We ran hybrid DFT (HSE06) on CsNa2BO3 (Pmmn) and found that its high-frequency dielectric constant ε_∞ is 2.66, its refractive index is 1.63, its birefringence magnitude is 0.034, its reflectance in the transparent region below the gap is 0.058 and its electronic contribution to the polarizability is 8.56 Å³ per formula unit.